Mn5Pt (#65), +2.25% shear strain between [001] and [100] by HSE06 (remark: doubtful: the result may have an error that comes from the set-up or the analysis) → largest spin moment on one atom 3.983 μB
non-crystalline Ge0.43As0.09Te0.25Se0.23 by r2SCAN+rVV10 (remark: a learned potential made the glass) → harmonic heat capacity (100 K) 0.205 J/(g K), harmonic heat capacity (150 K) 0.241 J/(g K), harmonic heat capacity (200 K) 0.257 J/(g K), harmonic heat capacity (250 K) 0.266 J/(g K), harmonic heat capacity (300 K) 0.271 J/(g K), harmonic heat capacity (400 K) 0.276 J/(g K)
YPtSn2 (#129) by r2SCAN → unscreened plasma energy of free electrons 4.74 eV, least unscreened plasma energy over polarisations 1.03 eV, lowest plasmon 13.40 eV, sunlight absorbed by an opaque piece 43 %, daylight through a 10 nm film 25 %, width of hyperbolic range 0.57 eV
(H3O)Al(H5O2)F5·2H2O (#7) by r2SCAN and r2SCAN+rVV10 → electronic permittivity 2.02, ionic permittivity 6.37, refractive index 1.42, birefringence 0.042, reflectance below the gap 0.030, electronic polarisability 11.0 Å³ per formula unit
Ba2Pd6SnP (#166), tin-119 Mössbauer spectra by r2SCAN → isomer shift against CaSnO3 or SnO2 (Sn) 1.57 mm/s, quadrupole splitting (Sn) 1.74 mm/s, field gradient Vzz (Sn) -21.0 ×10²¹ V/m², field gradient's asymmetry (Sn) 0.00
Sr3YbMn2O8 (Amm2) by HSE06 → calculated gap of one spin 4.28 eV
In3Sb2 (#164), (10-10) facet, 8.5 Å film by MGGAC (remark: doubtful) → work function 4.54 eV
MgW2O6 (#31) by r2SCAN+U → bulk modulus 141 GPa
La2GeI2 (#164) by r2SCAN and r2SCAN+rVV10 → electronic permittivity 10.5, ionic permittivity 15.2, refractive index 3.24, birefringence 1.277, reflectance below the gap 0.279, electronic polarisability 34.2 Å³ per formula unit
Co (10-10)/PtS2 monolayer junction by r2SCAN+rVV10 with HSE06 band edges (remark: the sheet didn't stay whole; this method failed a lab check: a barrier's change between two contacts, against spectra) → electron barrier 1.30 eV, hole barrier 1.35 eV
CaAu2SiSe4 (I222) by r2SCAN → calculated band gap 1.57 eV
InGa2Al3Sb6 (P3m1) by PET-OMat-S (machine-learned potential) → lowest optical phonon at the zone centre (negative if imaginary) 25.96 cm⁻¹, mean lattice thermal conductivity at 300 K 11.91 W/(m K), lattice thermal conductivity across the c axis at 300 K 13.35 W/(m K), lattice thermal conductivity along the c axis at 300 K 9.045 W/(m K), mean lattice thermal conductivity at 300 K with a single isotope of each element 12.05 W/(m K)
TaHf7N4 (P3m1), +1.6% biaxial strain in the (0001) plane, other dimensions held by PBEsol → density of states within about 0.4 eV of the Fermi level 0.595 states/eV per atom, energy relative to the unstrained cell 10.72 meV/atom, mean in-plane stress, positive in tension 7.014 GPa
Mg2Au3Zn4 (C2/m) by r2SCAN → states at the Fermi level per eV per atom of its element (Au 5d) 0.036, states at the Fermi level per eV per atom of its element (Zn 3d) 0.004
ordered Sr0.5Ca0.5 (#123) by r2SCAN → energy above hull 29 meV/atom, cohesive energy 1.92 eV/atom, density 2.14 g/cm³
ordered ZnGe0.5Si0.5As2 (#121), electron carriers by r2SCAN + SOC (remark: The undoped crystal's own electrons and holes change the coefficient by 10 μV/K or more up to 10¹⁹ per cm³ at 300 K, up to 10¹⁹ at 600 K and up to 10²⁰ at 900 K, and the second set's often at heavier doping and lower temperature too. Those values hang on the overlap, and on giving electrons and holes the same relaxation time. r2SCAN can close a real gap. HSE06 gives these bands a gap of 0.35 eV) → highest power factor over relaxation time (with a coefficient of at least 100 microvolt per K, 300 K) 3.3 ×10¹⁰ W/(m K² s), highest power factor over relaxation time (with a coefficient of at least 100 microvolt per K, 600 K) 10 ×10¹⁰ W/(m K² s), highest power factor over relaxation time (with a coefficient of at least 100 microvolt per K, 900 K) 23 ×10¹⁰ W/(m K² s)
KAuAsS3 (C2/m) by r2SCAN + SOC → r2SCAN gap with the coupling 1.18 eV
BaIn3Ge2 (#12) by r2SCAN → mean Bader charge (Ba) 1.24 e, mean Bader charge (In) 0.17 e, mean Bader charge (Ge) -0.88 e
Cs3InF6 (#225), (110) facet by r2SCAN+rVV10 (remark: the crystal distorts in a learned potential) → surface semilocal electron affinity 1.36 eV, surface semilocal ionisation energy 7.35 eV
Cr (110)–molybdite-type MoO3 (100) interface by r2SCAN+rVV10 → spacing 1.21 Å
Fe2RhBr8 (#8) by r2SCAN+U+rVV10 → mean Bader basin volume (Fe) 13.2 Å³, mean Bader basin volume (Rh) 14.7 Å³, mean Bader basin volume (Br) 34.6 Å³
LaTaN2O (Fmmm), started as C2/m by WC → energy relative to the Fmmm structure 0.000 meV/atom
FrEuCl3 (#140) by r2SCAN+rVV10 → energy above hull 0.0 meV/atom, density 4.61 g/cm³, formation energy with spin-orbit coupling -2.610 eV/atom
Ca2Pd3O8 (R-3m) by r2SCAN + SOC (remark: The undoped crystal's own electrons and holes change the coefficient by 10 μV/K or more up to 10¹⁹ per cm³ at 900 K, and the second set's often at heavier doping and lower temperature too. Those values, of which some even have their sign reversed, hang on the gap, and on giving electrons and holes the same relaxation time. r2SCAN usually makes a gap too narrow. HSE06 gives these bands a gap of 2.78 eV; The holes are so heavy that they may hop rather than move in bands, which the calculation assumes) → undoped Seebeck coefficient with scattering by density of states (600 K) -777 μV/K, undoped Seebeck coefficient with scattering by density of states (900 K) -568 μV/K